LiNbO₃ (lithium niobium oxide) (C2/c) | MACE-MPA-0+D3(BJ) (machine-learned potential) | unit-cell volume 483.3 Å³ | number of formula units Z 8
KNaBeGeCl₆ (R3) | HSE | cell volume V (hexagonal axes) 883.0 Å³ | number of atoms in the cell 30 | volume per atom 29.43 Å³
Rb₂KTlBr₄ (rubidium potassium thallium bromide) (P2/m) | GGA-PBEsol | unit cell volume (8 atoms) 300.6 Å³
BiIn intermetallic (P4/mmm) | r²SCAN-L | unit cell volume 60.76 Å³ | number of atoms in the cell 2
CoRu₂ intermetallic (R3̄m) | r²SCAN | volume of the conventional unit cell (hexagonal axes) 460.1 Å³ | number of atoms in the cell 36
TiV₂C₂ (titanium vanadium carbide) (Immm) | SevenNet-l3i5 (machine-learned potential) | volume of the unit cell 110.6 Å³ | number of formula units Z 2 | volume per atom 11.06 Å³
MgHgZnSe₃ (magnesium mercury zinc selenide) (P3m1) | HSE | conventional cell volume 157.7 Å³ | number of atoms in the cell 6
Ta₂Ni₇ intermetallic (C2/m) | EAM (force field) | cell volume V (Z = 2) 214.9 Å³ | volume per atom 11.94 Å³